Calculated properties

Within r2SCAN, Fe4Al3Si (iron aluminum silicide) in P4/mmm, tetragonal is found to have a √⟨u²⟩ per Cartesian component for Fe at 0 K of 0.040 angstrom, a √⟨u²⟩ per Cartesian component for Al at 0 K of 0.047 angstrom and a √⟨u²⟩ per Cartesian component for Si at 0 K of 0.044 angstrom.
SrMnO2I in Cmcm, orthorhombic was studied in r2SCAN+U, where its √⟨u²⟩ per Cartesian component for Sr at 0 K equals 0.042 angstrom, its √⟨u²⟩ per Cartesian component for Mn at 0 K equals 0.044 angstrom, its √⟨u²⟩ per Cartesian component for O at 0 K equals 0.058 angstrom and its √⟨u²⟩ per Cartesian component for I at 0 K equals 0.045 angstrom.
Li5Sn2 intermetallic in R-3m, rhombohedral was studied in r2SCAN, where its √⟨u²⟩ per Cartesian component for Li at 0 K equals 0.098 angstrom and its √⟨u²⟩ per Cartesian component for Sn at 0 K equals 0.044 angstrom.
Bi2WO4(TeO3)2 in C2/c, monoclinic was studied in r2SCAN+rVV10, where its √⟨u²⟩ per Cartesian component for Bi at 0 K equals 0.032 angstrom, its √⟨u²⟩ per Cartesian component for W at 0 K equals 0.029 angstrom, its √⟨u²⟩ per Cartesian component for Te at 0 K equals 0.033 angstrom and its √⟨u²⟩ per Cartesian component for O at 0 K equals 0.061 angstrom.
Ca4Nb2O9 (calcium niobium oxide) in P21/c, monoclinic was studied in r2SCAN, where its √⟨u²⟩ per Cartesian component for Ca at 0 K equals 0.049 angstrom, its √⟨u²⟩ per Cartesian component for Nb at 0 K equals 0.033 angstrom and its √⟨u²⟩ per Cartesian component for O at 0 K equals 0.059 angstrom.
W7Mo intermetallic in R-3m, rhombohedral was studied in r2SCAN, where its √⟨u²⟩ per Cartesian component for W at 0 K equals 0.025 angstrom and its √⟨u²⟩ per Cartesian component for Mo at 0 K equals 0.029 angstrom.
Rb2CuCl4 (rubidium copper chloride) in Cmce, orthorhombic was studied in r2SCAN+rVV10, where its √⟨u²⟩ per Cartesian component for Rb at 0 K equals 0.056 angstrom, its √⟨u²⟩ per Cartesian component for Cu at 0 K equals 0.050 angstrom and its √⟨u²⟩ per Cartesian component for Cl at 0 K equals 0.064 angstrom.
TlNi2S2 (thallium nickel sulfide) in I4/mmm, tetragonal was studied in r2SCAN, where its √⟨u²⟩ per Cartesian component for Tl at 0 K equals 0.050 angstrom, its √⟨u²⟩ per Cartesian component for Ni at 0 K equals 0.050 angstrom and its √⟨u²⟩ per Cartesian component for S at 0 K equals 0.055 angstrom.
Mg5MnSb4 (magnesium manganese antimonide) in P3m1, trigonal was studied in r2SCAN+rVV10, where its √⟨u²⟩ per Cartesian component for Mg at 0 K equals 0.067 angstrom, its √⟨u²⟩ per Cartesian component for Mn at 0 K equals 0.053 angstrom and its √⟨u²⟩ per Cartesian component for Sb at 0 K equals 0.043 angstrom.
kotulskite (PdTe) in P63/mmc was studied in r2SCAN, where its √⟨u²⟩ per Cartesian component for Pd at 0 K equals 0.043 angstrom and its √⟨u²⟩ per Cartesian component for Te at 0 K equals 0.039 angstrom.
Within r2SCAN, InGa7N8 in Cm is found to have a √⟨u²⟩ per Cartesian component for In at 0 K of 0.032 angstrom, a √⟨u²⟩ per Cartesian component for Ga at 0 K of 0.035 angstrom and a √⟨u²⟩ per Cartesian component for N at 0 K of 0.049 angstrom.
Within r2SCAN, SrPtIn2 in Cmcm is found to have a √⟨u²⟩ per Cartesian component for Sr at 0 K of 0.045 angstrom, a √⟨u²⟩ per Cartesian component for Pt at 0 K of 0.034 angstrom and a √⟨u²⟩ per Cartesian component for In at 0 K of 0.040 angstrom.
Within r2SCAN+rVV10, tetragonal TmAgTe2 is found to have a √⟨u²⟩ per Cartesian component for Ag at 0 K of 0.052 angstrom, a √⟨u²⟩ per Cartesian component for Tm at 0 K of 0.037 angstrom and a √⟨u²⟩ per Cartesian component for Te at 0 K of 0.039 angstrom.
double perovskite La2MgTiO6 was studied in r2SCAN, where its √⟨u²⟩ per Cartesian component for La at 0 K equals 0.034 angstrom, its √⟨u²⟩ per Cartesian component for Mg at 0 K equals 0.047 angstrom, its √⟨u²⟩ per Cartesian component for Ti at 0 K equals 0.038 angstrom and its √⟨u²⟩ per Cartesian component for O at 0 K equals 0.057 angstrom.
π-GdBO3 in C2/c, monoclinic was studied in r2SCAN, where its √⟨u²⟩ per Cartesian component for Gd at 0 K equals 0.030 angstrom, its √⟨u²⟩ per Cartesian component for B at 0 K equals 0.049 angstrom and its √⟨u²⟩ per Cartesian component for O at 0 K equals 0.052 angstrom.
LiBaZr2F11 in I4/m was studied in r2SCAN, where its √⟨u²⟩ per Cartesian component for Li at 0 K equals 0.089 angstrom, its √⟨u²⟩ per Cartesian component for Ba at 0 K equals 0.040 angstrom, its √⟨u²⟩ per Cartesian component for Zr at 0 K equals 0.034 angstrom and its √⟨u²⟩ per Cartesian component for F at 0 K equals 0.062 angstrom.
Mg6In2N (magnesium indium nitride) in Fm-3m, cubic was studied in r2SCAN, where its √⟨u²⟩ per Cartesian component for Mg at 0 K equals 0.061 angstrom, its √⟨u²⟩ per Cartesian component for In at 0 K equals 0.042 angstrom and its √⟨u²⟩ per Cartesian component for N at 0 K equals 0.060 angstrom.
Within r2SCAN, CuCrTeO6 in P42nm, tetragonal is found to have a √⟨u²⟩ per Cartesian component for Cu at 0 K of 0.036 angstrom, a √⟨u²⟩ per Cartesian component for Cr at 0 K of 0.036 angstrom, a √⟨u²⟩ per Cartesian component for Te at 0 K of 0.027 angstrom and a √⟨u²⟩ per Cartesian component for O at 0 K of 0.055 angstrom.
Within r2SCAN, LaRhIn5 intermetallic in P4/mmm, tetragonal is found to have a √⟨u²⟩ per Cartesian component for La at 0 K of 0.034 angstrom, a √⟨u²⟩ per Cartesian component for Rh at 0 K of 0.037 angstrom and a √⟨u²⟩ per Cartesian component for In at 0 K of 0.041 angstrom.
FeGa3 intermetallic in P42/mnm, tetragonal was studied in r2SCAN, where its √⟨u²⟩ per Cartesian component for Fe at 0 K equals 0.036 angstrom and its √⟨u²⟩ per Cartesian component for Ga at 0 K equals 0.043 angstrom.
ScO2 in C2/m was studied in r2SCAN, where its √⟨u²⟩ per Cartesian component for Sc at 0 K equals 0.039 angstrom and its √⟨u²⟩ per Cartesian component for O at 0 K equals 0.052 angstrom.
Within r2SCAN, AgCrHfS4 in Imma is found to have a √⟨u²⟩ per Cartesian component for Ag at 0 K of 0.046 angstrom, a √⟨u²⟩ per Cartesian component for Cr at 0 K of 0.043 angstrom, a √⟨u²⟩ per Cartesian component for Hf at 0 K of 0.037 angstrom and a √⟨u²⟩ per Cartesian component for S at 0 K of 0.049 angstrom.
Within r2SCAN+U, Na3FeF6 (sodium iron fluoride) in P21/c, monoclinic is found to have a √⟨u²⟩ per Cartesian component for Na at 0 K of 0.068 angstrom, a √⟨u²⟩ per Cartesian component for Fe at 0 K of 0.042 angstrom and a √⟨u²⟩ per Cartesian component for F at 0 K of 0.069 angstrom.
Ni2GeSi in Pmc21, orthorhombic was studied in r2SCAN, where its √⟨u²⟩ per Cartesian component for Ni at 0 K equals 0.040 angstrom, its √⟨u²⟩ per Cartesian component for Ge at 0 K equals 0.038 angstrom and its √⟨u²⟩ per Cartesian component for Si at 0 K equals 0.049 angstrom.
Within r2SCAN, KLa2NbO6 (potassium lanthanum niobium oxide) in C2/m, monoclinic is found to have a √⟨u²⟩ per Cartesian component for K at 0 K of 0.058 angstrom, a √⟨u²⟩ per Cartesian component for La at 0 K of 0.032 angstrom, a √⟨u²⟩ per Cartesian component for Nb at 0 K of 0.033 angstrom and a √⟨u²⟩ per Cartesian component for O at 0 K of 0.059 angstrom.
Within r2SCAN, Ba3SrO4 (barium strontium oxide) in Cmmm, orthorhombic is found to have a √⟨u²⟩ per Cartesian component for Ba at 0 K of 0.038 angstrom, a √⟨u²⟩ per Cartesian component for Sr at 0 K of 0.043 angstrom and a √⟨u²⟩ per Cartesian component for O at 0 K of 0.071 angstrom.
Within r2SCAN, K2NaRuF6 in P21/c is found to have a √⟨u²⟩ per Cartesian component for K at 0 K of 0.067 angstrom, a √⟨u²⟩ per Cartesian component for Na at 0 K of 0.059 angstrom, a √⟨u²⟩ per Cartesian component for Ru at 0 K of 0.035 angstrom and a √⟨u²⟩ per Cartesian component for F at 0 K of 0.073 angstrom.
Li2Mg2Si4O11 in P-1, triclinic was studied in r2SCAN, where its √⟨u²⟩ per Cartesian component for Li at 0 K equals 0.096 angstrom, its √⟨u²⟩ per Cartesian component for Mg at 0 K equals 0.053 angstrom, its √⟨u²⟩ per Cartesian component for Si at 0 K equals 0.041 angstrom and its √⟨u²⟩ per Cartesian component for O at 0 K equals 0.057 angstrom.
Within r2SCAN, K2(OH)Br in P21/m is found to have a √⟨u²⟩ per Cartesian component for K at 0 K of 0.066 angstrom, a √⟨u²⟩ per Cartesian component for O at 0 K of 0.077 angstrom, a √⟨u²⟩ per Cartesian component for H at 0 K of 0.158 angstrom and a √⟨u²⟩ per Cartesian component for Br at 0 K of 0.057 angstrom.
Within r2SCAN+rVV10, Li2TeO3 in C2/c is found to have a √⟨u²⟩ per Cartesian component for Li at 0 K of 0.081 angstrom, a √⟨u²⟩ per Cartesian component for Te at 0 K of 0.037 angstrom and a √⟨u²⟩ per Cartesian component for O at 0 K of 0.063 angstrom.
RaZnAsF in P4/nmm, tetragonal was studied in r2SCAN, where its √⟨u²⟩ per Cartesian component for Ra at 0 K equals 0.034 angstrom, its √⟨u²⟩ per Cartesian component for Zn at 0 K equals 0.050 angstrom, its √⟨u²⟩ per Cartesian component for As at 0 K equals 0.044 angstrom and its √⟨u²⟩ per Cartesian component for F at 0 K equals 0.066 angstrom.
Within r2SCAN, clinopyroxene ZnSiO3 in C2/c is found to have a √⟨u²⟩ per Cartesian component for Zn at 0 K of 0.044 angstrom, a √⟨u²⟩ per Cartesian component for Si at 0 K of 0.041 angstrom and a √⟨u²⟩ per Cartesian component for O at 0 K of 0.056 angstrom.